DFT results

Nb2AlSb3 (space group #115)
functional: GGA-PBEsol
remark: without LO-TO splitting
highest zone-center phonon frequency: 351 cm-1

szomolnokite (FeSO4·H2O) (space group #15)
functional: vdW-DF-cx
elastic constant C33: 69.2 GPa
elastic constant C44: 25.8 GPa
elastic constant C66: 26.1 GPa

SrTcN3 (space group C2/c)
functional: r²SCAN
electrons per atom (filled shells, Tc 4d): 4.6
band centre from the valence band top (filled shells, Tc 4d): -4.07 eV
electrons per atom (filled shells, N 2p): 4.1
band centre from the valence band top (filled shells, N 2p): -2.14 eV

HfPd14Cu (space group #123)
functional: r²SCAN
states at Fermi level with spin-orbit coupling: 1.01 per eV per atom

LuCo(CO3)2 (space group R-3)
functional: r2SCAN+U
energy above hull: 142 meV/atom
density: 5.48 g/cm³

Hf4C3S (space group R-3m)
functional: r²SCAN
bulk modulus: 201 GPa

Hf3B2Te (space group P63/mmc)
functional: r²SCAN
calculated band gap: 0.00 eV

a-Si0.62Al0.27Ca0.11O0.933N0.548
functional: r2SCAN+rVV10
remark: a learned potential made the glass
harmonic heat capacity (100 K): 0.224 J/(g K)
harmonic heat capacity (150 K): 0.380 J/(g K)
harmonic heat capacity (200 K): 0.516 J/(g K)
harmonic heat capacity (250 K): 0.631 J/(g K)
harmonic heat capacity (300 K): 0.726 J/(g K)
harmonic heat capacity (400 K): 0.866 J/(g K)

zinc-blende BP (space group F-43m), holes
functional: HSE06+SOC
Seebeck coefficient at 600 K (doping 1e+18 per cm³): 606 μV/K
Seebeck coefficient at 600 K (doping 1e+19 per cm³): 409 μV/K
Seebeck coefficient at 600 K (doping 1e+20 per cm³): 219 μV/K
Seebeck coefficient at 600 K (doping 1e+21 per cm³): 71 μV/K

amorphous 39.7Ta2O5-52.9TiO2-7.4Bi2O3 (mol%)
functional: r2SCAN+rVV10
remark: a learned potential made the glass
Cahill-Pohl minimum thermal conductivity at 300 K: 0.82 W/(m K)
Cahill-Pohl minimum thermal conductivity at high temperature: 0.88 W/(m K)
longitudinal speed of sound: 4.13 km/s
transverse speed of sound: 2.32 km/s

Cs3Na2VF9 (space group C2/m)
functional: r2SCAN+U
electron density of states mass: 21 m_e
effective density of conduction states at 300 K: 2.4e+21 per cm³
distance to the next conduction band of its spin: 0.00 eV
distance to the conduction bottom of the other spin: 0.72 eV
hole density of states mass: 16 m_e
effective density of valence states at 300 K: 1.6e+21 per cm³

Ti2Se3 (space group #148)
functional: r²SCAN
density: 5.38 g/cm³

Li3AuSe2 (space group #72)
functional: r2SCAN shifted to the HSE06 gap
onset of direct absorption at 1 per μm: 3.49 eV
calculated onset above band gap: 0.63 eV
onset of direct absorption at 10 per μm: 3.80 eV
direct absorption at 589 nm: 0.00 per μm
efficiency of an ideal solar cell 0.5 μm thick by direct absorption: 1.4 %

TlRhUS3 (space group Cmcm)
functional: r²SCAN
electrons per atom (filled shells, U 5f): 2.9
band centre from the Fermi level (filled shells, U 5f): -0.97 eV
electrons per atom (filled shells, S 3p): 4.3
band centre from the Fermi level (filled shells, S 3p): -3.72 eV

BaPd(PO4)2 (space group #12), interstitial palladium (Pd_{i})
functional: r2SCAN with HSE06 band edges
remark: further charges may be stable
transition level above valence band (+2/+1): 1.25 eV
transition level below conduction band (+2/+1): 1.36 eV
transition level above valence band (+1/0): 2.22 eV
transition level below conduction band (+1/0): 0.38 eV

V12MoSn3 (space group #47)
functional: r²SCAN
states at the Fermi level per eV per atom of its element (V 3d): 1.21
states at the Fermi level per eV per atom of its element (Mo 4d): 0.34
states at the Fermi level per eV per atom of its element (Sn 5s): 0.016
states at the Fermi level per eV per atom of its element (Sn 5p): 0.12